First-principles data

rev-vdW-DF2 predicts that La4SiGeBr4 in P2/m has a mean atomic volume of 33.1 Å³/atom.
r2SCAN predicts that tetragonal Fe5GaGe2 in I4/mmm has an enthalpy of formation of 0.01 eV per atom.
r2SCAN predicts that crystalline Pt3W on amorphous Al2O3 (remark: a learned potential made the glass) has a Φm of the separated electrode of 5.235 eV and a rigid work of separation of 1.981 J m-2.
r2SCAN predicts that tetragonal BaIn2Pd4 in I4/mcm has a ρλ along the worst axis of 20.1 ×10⁻¹⁶ Ω m².
r2SCAN gives tetragonal Ge2NiTi in P4/nmm a magnetic polarization J of 0.12 T and a degree of spin polarisation at the Fermi energy of 17 %.
PBEsol predicts that tetragonal FH5Rb2Si in I4mm has a mean atomic volume of 14.8 Å³/atom.
HSE06 gives monoclinic IPr3S8Si2 in C2/c (remark: 4f levels left out) a theoretical minimum direct energy gap of 3.55 eV, a theoretical E_gap with SO coupling of 3.45 eV and a theoretical smallest same-k valence-to-conduction gap with SOC of 3.47 eV.
r²SCAN+U gives rhombohedral MoO6V3 in R3 a largest atomic magnetic moment of 1.61 Bohr magnetons, a magnetic polarization J of 0.00 T and a FM stabilisation energy against the most favourable competing order of -64 meV per magnetic atom.
r2SCAN gives copper at an interstitial site in non-crystalline ZnSnO3 (site-averaged) (remark: the same calculation in HSE06 failed its lab check; a learned potential made the glass) a trap level Et − Ev (2+/3+) of -0.06 eV and a trap level Et − Ev (1+/2+) of 1.16 eV.
r2SCAN predicts that hexagonal CSi3Y5 in P6_3/mcm has a Vzz(Si) of 3.97 ×10²¹ V/m², a Si quadrupolar asymmetry parameter ηQ of 0.24, a Vzz(C) of -1.16 ×10²¹ V/m² and a C quadrupolar asymmetry parameter ηQ of 0.00.
r²SCAN shifted to the HSE06 gap predicts that monoclinic AsCa2O7V in Cm has a refractive index n (λ → ∞) of 1.80, a clamped-ion dielectric permittivity ε(∞) of 3.23, a n(589 nm) of 1.83, a long-wavelength refractive-index anisotropy of 0.057, a refractive-index anisotropy at 589 nm of 0.060 and an Abbe number of 33.
r²SCAN+rVV10 gives Sn(PF6)F in P1 a C11 of 36.4 GPa, a C12 of 13.7 GPa, a C13 of 7.8 GPa, a C22 of 73.6 GPa, a C23 of 28.3 GPa and a C33 of 49.7 GPa.
r2SCAN gives a neutral Mg vacancy in Li3Mg2Be2Al3S10 in I-42d (Mg-rich) an E_f of 6.29 eV.
r²SCAN+U predicts that Ni2Mn3Sb(PO4)6 in P1 has a net spin moment of 0.11 Bohr magnetons per atom.
optB88-vdW gives tetragonal zinc indium telluride in I-4 an enthalpy of formation of -0.36 eV per atom.
r2SCAN predicts that rhombohedral Ag2Cl6LiSb in R3 has a ΔE(VB1–VB2) of 0.00 eV.